Computed values

formula & symmetry & system & functional & remark & result \\
\hline
α-molybdic oxide & Pnma, #62 & Al$_\text{i}$ & the study of a defect in HSE06 (with r2SCAN+rVV10's lattice and size correction) & - & donor level below the CBM (HSE06) 1.10 eV; deepest defect energy level above the VBM or below the CBM, whichever is closer (DFT-HSE06) 1.33 eV \\
tetraphosphorus hexasulfide & P2$_1$/c, #14 & Si$_\text{P}$ & the study of a defect in HSE06 (with r2SCAN+rVV10's lattice and size correction) & - & donor level below the CBM (HSE06) 1.68 eV; HSE06 defect acceptor level above the VBM 1.39 eV; deepest defect energy level above the VBM or below the CBM, whichever is closer (DFT-HSE06) 1.39 eV \\
neodymia & Ia-3, #206 & Va$_\text{O}$ & the study of a defect in HSE06 (with r2SCAN's lattice and size correction) & 4f levels left out & donor level below the CBM (HSE06) 0.98 eV; HSE06 defect acceptor level above the VBM 4.81 eV; HSE06-calculated depth of the deepest anion vacancy defect level, measured from the nearer of the VBM and CBM 1.99 eV \\
α-germanium(IV) nitride & - & Fe$_\text{Ge}$ & the study of a defect in HSE06 (in r2SCAN's lattice) & - & donor level below the CBM (HSE06) 3.69 eV; HSE06 defect acceptor level above the VBM 0.96 eV; deepest defect energy level above the VBM or below the CBM, whichever is closer (DFT-HSE06) 0.96 eV \\